compound & symmetry & case & method & remark & result \\
\hline
PuIr$_{4}$B$_{4}$ (plutonium iridium boride) & P4$_{2}$/n, tetragonal & - & DFT-r2SCAN & - & ΔH$_{f}$ -0.57 eV per atom \\
Sc$_{6}$AlFeO$_{2}$ (scandium aluminum iron oxide) & Fm-3m, cubic & - & DFT-HSE06 & - & N(E) within ~0.4 eV of E$_{F}$ 0.389 states/eV per atom; spin polarization near E$_{F}$ -29.56 %; highest spin moment of any atom 3.199 μ_B \\
Mg2Pd5Ag & Pbam & - & DFT-r2SCAN & - & electronic DOS at the Fermi energy 0.60 per eV per atom \\
TaAgNiCu intermetallic & I-4m2, tetragonal & in the unit cell of TaRhNiCu & r2SCAN-L & - & magnetic moment 0.10 Bohr magnetons per atom \\
PuH2 & Fm-3m & Zr substituting for Pu, 1 in 8 & r2SCAN-L & not the ground state; doubtful: it includes the strain energy of another functional's geometry & substitutional energy -0.18 eV \\
Ru$_{2}$Ir$_{3}$ intermetallic & C2/c, monoclinic & - & DFT-r2SCAN & - & wavelength of the dip in reflectivity 630 nm; reflectance at the local minimum of the reflection spectrum 63 % \\
MgZnSn2As4 & I-4 & Sn vacancy, site 2d at 0 0.5 0.75, in the growth that favours it most & r2SCAN+rVV10 with HSE06 band edges & - & E$_{form}$ at the VBM (q = +2) 1.79 eV; E$_{form}$ at the VBM (q = 0) 1.76 eV; E$_{form}$ at the VBM (q = -1) 3.14 eV; E$_{form}$ at the VBM (q = -2) 4.44 eV \\
Br1 H2 I3 Pr2 & P3m1, trigonal & - & r2SCAN+rVV10 & - & electron effective mass 1.10 m0 \\
Ag3Te6BrCl2 & P1 & at 6 GPa & DFT-PBEsol & - & mass density 7.151 g/cc; mean NN distance 2.715 Å; minimum distance from Cl to its nearest neighbors 2.768 Å; longest Cl bond length in the first coordination shell 2.874 Å; volume strain ε$_{V}$ -15.14 % \\
monoclinic LaTaO4 & P21/c & electrons & HSE06 with spin–orbit coupling & - & 600 K Seebeck coefficient when doped to 1e+18 carriers per cubic centimeter -727 μV K⁻¹; 600 K Seebeck coefficient when doped to 1e+19 carriers per cubic centimeter -528 μV K⁻¹; 600 K Seebeck coefficient when doped to 1e+20 carriers per cubic centimeter -331 μV K⁻¹; 600 K Seebeck coefficient when doped to 1e+21 carriers per cubic centimeter -139 μV K⁻¹ \\
Li$_{5}$FeBr$_{8}$ (lithium iron bromide) & Cmmm, orthorhombic & - & r2SCAN+U & - & a-axis hole mass m$_{h}$,a 2.1 m0; hole eff. mass (c direction) 3.1 m0; m$_{h}$* along b 6.5 m0 \\
Ag$_{2}$MgF$_{8}$ (silver magnesium fluoride) & P2$_{1}$/c, monoclinic & absolute temperature 600 K & DFT-r2SCAN & - & median speed of heat-carrying phonons along the lowest-κ direction 1.2 km/s; median lifetime of phonons carrying heat along the worst-conducting direction 2.4 ps \\
Zn$_{4}$MnTe$_{5}$ (zinc manganese telluride) & Cm, monoclinic & (010)-oriented surface, top layer Zn$_{4}$MnTe$_{5}$, then Zn$_{4}$MnTe$_{5}$ & r2SCAN+rVV10 & - & outward displacement of the outermost Mn atoms relative to the slab centre -0.59 Å; outward displacement of the outermost Zn atoms relative to the slab centre -0.55 Å \\
CaZn$_{11}$ intermetallic & I4$_{1}$/amd, tetragonal & - & DFT-r2SCAN & - & mean vibrational wavenumber of the Ca sublattice 155 cm^-1; mean vibrational wavenumber of the Zn sublattice 139 cm^-1 \\
Ag2GeTe3 & Cmc21 & -1.5% biaxial strain in the (100) plane & DFT-r2SCAN & - & average volume per atom 30.9 Å³/atom \\
Cs4AmO4 & C2/m & - & DFT-r2SCAN & - & local magnetic moment on Am 4.62 μ_B \\
BaRh2Sn3 & Cmcm & - & DFT-r2SCAN & - & density of states at the Fermi level with spin-orbit coupling 0.38 per eV per atom \\
Th$_{2}$Tl intermetallic & I4/mcm, tetragonal & (211)-oriented surface & DFT-PBEsol & - & surface energy per unit area 1.14 J/m² \\
sulvanite-type copper vanadium selenide & - & - & r2SCAN with spin–orbit coupling & The undoped crystal's own electrons and holes change the coefficient by 10 μV/K or more up to 10¹⁸ per cm³ at 900 K, and the second set's often at heavier doping and lower temperature too. Those values hang on the gap, and on giving electrons and holes the same relaxation time. r2SCAN usually makes a gap too narrow. HSE06 gives these bands a gap of 1.69 eV & thermoelectric power of the undoped crystal at 600 K with density-of-states scattering 773 μV K⁻¹; thermoelectric power of the undoped crystal at 900 K with density-of-states scattering 542 μV K⁻¹ \\
Ba3Zr2Se7 & I4/mmm & (101) surface, ending in half a plane of Ba over Se & r2SCAN+rVV10 & - & direction-averaged surface stress (tensile positive) 0.6 N/m \\
YCuAl$_{2}$ intermetallic & Cmcm, orthorhombic & - & DFT-r2SCAN & metallic, and in good metals electrons carry most of the heat & electronic thermal conductivity at 300 K from the Wiedemann–Franz law (PBEsol) 21 W/mK; bulk modulus divided by modulus of rigidity 2.00; longitudinal sound velocity 5.74 km/s; transverse sound velocity 3.14 km/s; Debye sound velocity v$_{D}$ 3.51 km/s; θ$_{D}$ 392 K; minimum phonon thermal conductivity 0.94 W/mK \\
Zr6ON & R-3 & - & DFT-r2SCAN & - & Fermi velocity v$_{F}$ (rms) 0.29 ×10⁶ m/s; electron–phonon coupling-weighted log-average phonon energy ħω_log 21 meV; ħω̄_2 27 meV; Eliashberg function moment 2∫ω α²F(ω) dω 250 meV²; energy below which phonons contribute 50% of the EPC constant λ 20 meV; maximum phonon energy 63 meV \\
As2 In1 O7 Tl1 & P-1, triclinic & - & DFT-r2SCAN & - & shortest As–O distance 1.66 Å; shortest In–O distance 2.10 Å; shortest Tl–O distance 2.75 Å \\
orthorhombic perovskite YGaO$_{3}$ & - & - & MACE-MPA-0+D3(BJ) (machine-learned potential) & - & average volume per atom 11.2 Å³/atom \\
VTaNbIr & F-43m & on the lattice of TiTaNbIr & DFT-r2SCAN & - & N(E) within ~0.2 eV of E$_{F}$ 0.538 states/eV per atom \\
RbMn(CO3)2 & P-1 & - & r2SCAN+U shifted to the HSE06 gap & - & refractive index in the long-wavelength limit 1.75; ion-clamped dielectric constant 3.06; optical constant n at 589 nm 1.81; Δn (long-wavelength limit) 0.355; 589 nm birefringence 0.431; Abbe value 14 \\
BaSrHgAs$_{2}$ (barium strontium mercury arsenide) & Cmc2$_{1}$, orthorhombic & in the unit cell of BaSrHgP$_{2}$ & DFT-r2SCAN & - & lowest zone-centre optic mode frequency (negative when imaginary) 50.64 cm^-1 \\
Te2Se & P63/mmc & - & r2SCAN+rVV10 & - & imaginary part of the dielectric constant due to interband transitions at 3 eV 7.9; imaginary part of the dielectric constant due to interband transitions at 5 eV 2.3 \\
MgGa2Se3Te & P1 & +0.75% uniaxial strain along [010] & DFT-PBEsol & - & ΔE vs. the undeformed cell 0.144 meV per atom; uniaxial stress (tension positive) 0.231 GPa \\
antifluorite magnesium stannide & Fm-3m, cubic & n-type carriers & r2SCAN with spin–orbit coupling & The undoped crystal's own electrons and holes change the coefficient by 10 μV/K or more up to 10¹⁹ per cm³ at 300 K, up to 10²⁰ at 600 K and up to 10²⁰ at 900 K, and the second set's often at heavier doping and lower temperature too. Those values hang on the gap, and on giving electrons and holes the same relaxation time. r2SCAN usually makes a gap too narrow. HSE06 gives these bands a gap of 0.03 eV & (PF/τ)_max (300 K, abs(S) ≥ 100 μV/K) 10 ×10¹⁰ W/(m K² s); (PF/τ)_max (600 K, abs(S) ≥ 100 μV/K) 60 ×10¹⁰ W/(m K² s) \\
Hf2S3 & C2/m & - & DFT-PBEsol & - & N(E) within ~0.2 eV of E$_{F}$ 0.389 states/eV per atom; Hill-averaged shear modulus G$_{H}$ 55.32 GPa; aggregate Young's modulus Y (VRH) 137.9 GPa; ν$_{VRH}$ 0.246; longitudinal wave speed c$_{L}$ in a polycrystal 4.562 km/s; v$_{t}$ (polycrystal) 2.646 km/s \\
Ac1 Hg1 I1 O6 & P312, trigonal & +2% isotropic strain within the (10-10) plane & DFT-PBEsol & without LO-TO splitting & highest-frequency Γ mode without LO–TO splitting 676 cm^-1 \\